First-principles data

2H-WS2 (space group P63/mmc), Cl on S's site by r²SCAN+rVV10 with HSE06 band edges → zero-phonon line (ZPL) for hole capture at q = 0 1.12 eV, reorganisation energy λ for hole capture by a centre of charge 0 0.33 eV, ⟨ħω⟩ (h⁺ capture, initial q = 0) 24 meV, Huang–Rhys factor (lower bound) for hole capture in the 0 charge state 13.7, classical hole capture barrier (q = 0) 0.48 eV, emission peak energy for radiative hole capture in charge state 0 0.79 eV
spinel Y2MgSe4, Se-site vacancy (VSe) by r²SCAN+rVV10 with HSE06 band edges (remark: further charges may be stable) → zero-phonon line (ZPL) for hole capture at q = +1 1.78 eV, ⟨ħω⟩ (h⁺ capture, initial q = +1) 20 meV